Simulation summary

Task: estimate the r²SCAN+rVV10 result for Cs3ThI7 (Cm).
Answer: formation energy from the elements -1.58 eV per atom

Task: estimate the DFT-HSE06 result for HgCd2Te3 (Cc).
Answer: computed smallest valence-to-conduction band separation at the same k-point 1.01 eV

Q: What does DFT-r2SCAN give for a Sr5Si3/Si(001) Schottky contact, with As segregated at the interface?
A: The interfacial energy σ is -0.17 J m⁻².

Q: What does r²SCAN with HSE06 band edges give for a Pb-on-K antisite (PbK) in K2Pb(OH)6 (R-3) (in equilibrium with the phases into which the crystal would decompose) (remark: further charges may be stable)?
A: The charge-state +1 formation energy (EF at the VB maximum) is -2.15 eV.

Q: What does RS-DDH give for RbHg2InSe4 (I222)?
A: The computed minimum direct band gap is 2.657 eV.

Q: What does DFT-PBEsol give for Hf4BP3 (Pm-3m) (at 4.5 GPa)?
A: The DOS within ~0.2 eV of EF is 0.350 states/eV per atom.

Q: What does DFT-r2SCAN give for ordered Cd0.8Hg0.2Se0.2Te0.8 (Imm2)?
A: The volume per atom is 34.0 Å^3/atom.

Q: What does r²SCAN with spin–orbit coupling give for electrons in Sr3SnSe4 (P4/mmm) (remark: The undoped crystal's own electrons and holes change the coefficient by 10 μV/K or more up to 10¹⁸ per cm³ at 900 K, and the second set's often at heavier doping and lower temperature too. Those values hang on the gap, and on giving electrons and holes the same relaxation time. r2SCAN usually makes a gap too narrow. HSE06 gives these bands a gap of 0.96 eV)?
A: The (S²σ/τ)_max at T = 300 K is 8.4 ×10¹⁰ W/(m K² s), the (S²σ/τ)_max at T = 600 K is 21 ×10¹⁰ W/(m K² s) and the (S²σ/τ)_max at T = 900 K is 45 ×10¹⁰ W/(m K² s).

Task: estimate the r²SCAN with spin–orbit coupling result for holes in In3SbS6 (P21/m).
Answer: Seebeck coefficient at 600 K and a carrier concentration of 1e+18 cm⁻³ 701 μV K⁻¹, Seebeck coefficient at 600 K and a carrier concentration of 1e+19 cm⁻³ 503 μV K⁻¹, Seebeck coefficient at 600 K and a carrier concentration of 1e+20 cm⁻³ 306 μV K⁻¹ and Seebeck coefficient at 600 K and a carrier concentration of 1e+21 cm⁻³ 127 μV K⁻¹

Q: What does DFT-r2SCAN give for Ti5NbIr6 (Immm)?
A: The interband ε2 averaged over 800–2500 nm is 30.

Task: estimate the r²SCAN+rVV10 result for ZnAl2Te2Se2 (C2) (at 600 K).
Answer: ω at 50% κph accumulation (100 nm grains) 45 cm⁻¹ and ω at 90% κph accumulation (100 nm grains) 90 cm⁻¹

Q: What does DFT-PBEsol give for MgLu2Ge2 (P4/mbm)?
A: The formation energy from the elements is -0.76 eV per atom.